PrNi4Cd (space group F-43m) by r²SCAN => mean Bader basin volume (Pr) 17.5 Å³, mean Bader basin volume (Ni) 13.6 Å³, mean Bader basin volume (Cd) 17.3 Å³